Formula, Symmetry, Theory, Result
C3H7MnNO6, No. 33, HSE06, max abs(m) in Mn atomic spheres 4.29 μ_B
Ra2AcUO6, No. 225, HSE06, max abs(m) in U atomic spheres 0.88 μ_B
LiBaHg2F8, P-1, HSE06, max abs(m) in Hg atomic spheres 0.16 μ_B; max abs(m) in F atomic spheres 0.14 μ_B
Rb2NiCl5, I4mm, HSE06, max abs(m) in Ni atomic spheres 1.02 μ_B; max abs(m) in Cl atomic spheres 0.10 μ_B